Calculated properties

crystal  space group  method  energy of formation [eV per atom]
InAl4P4As  Imm2  SOGGA11  -0.6
HfTiTaNb3O8N4  P2_1, no. 4  HSE06  -2.4
AuSnSb2  Cmmm, no. 65  LDA  0.0
LiMgTeI  R3m, no. 160  PET-OMat-S+D3(BJ) (machine-learned potential)  -1.1
Sr2CuWO6  C2/m  r²SCAN  -2.5
KTlSnBr6  P-31c, no. 163  r2SCAN+rVV10  -1.1
Sc2Cu3Zn  P6_3/mmc, no. 194  r²SCAN  -0.3
Li2Mg2Si4O11  P-1, no. 2  r²SCAN  -2.9